Simulation summary

When K$_2$Mn$_2$Si$_3$O$_9$ in Pc, no. 7 is calculated with r²SCAN+U, the magnetization M is 0.00 μB/atom.